Simulation summary

InPd₃Sn₂ (P6/mmm, hexagonal), P6/mmm order with 60% unlike pairs by PBEsol+DMFT -> electronic heat capacity coefficient γ 3.240 mJ/(mol K²)